Simulation summary

Formula  Space group  Functional  Result
GeSnO3  Pm-3m  vdW-DF-cx  unit cell volume 64.87 Å³; number of atoms in the cell 5
YPt<sub>5</sub>  #8  PBEsol  unit cell volume 203.9 Å³; number of formula units Z 2; volume per atom 16.99 Å³